GaAl4Sb5 (space group I-4m2) was studied in GGA-PBEsol, where its volume of the unit cell (20 atoms) equals 584.1 Å³.

Within HSE, Ti2VNb2Cr2 (space group C2/m) is found to have a volume of the unit cell (Z = 2) of 209.2 Å³.